Calculated properties

With r2SCAN, we obtain for triclinic Ag2CdZn3Ga2S8 (space group P1) (remark: signs depend on the cell's orientation) a piezoelectric stress coefficient (e21) of -0.01 C/m², a piezoelectric stress coefficient (e22) of 0.04 C/m², a piezoelectric stress coefficient (e23) of -0.09 C/m², a piezoelectric stress coefficient (e24) of 0.01 C/m², a piezoelectric stress coefficient (e25) of 0.00 C/m² and a piezoelectric stress coefficient (e26) of -0.14 C/m².